First-principles data

With PBEsol, we obtain for CeSnO₄ (P4/mmm) (1 + 1 superlattice) a ΔHf of -2.38 eV atom⁻¹.

Calculations on Hf3NiC (Cmcm) with r2SCAN yield a ⟨q_Bader⟩(Hf) of 1.42 e, a ⟨q_Bader⟩(Ni) of -1.98 e and a ⟨q_Bader⟩(C) of -2.26 e.

Calculations on ZrSnO₄ (C2/c) with r2SCAN yield a static dielectric constant of 21.5.

With r2SCAN, we obtain for an interstitial fluorine atom at the interface of AlN grown on (0001)-oriented GaN (2.85×10¹⁴ per cm²) an interstitial energy in the GaN interior with respect to the main interface site of 0.46 eV, a ΔE (interface interstitial minus main interface site) of 0.00 eV and an interstitial energy in the AlN interior with respect to the main interface site of 0.18 eV.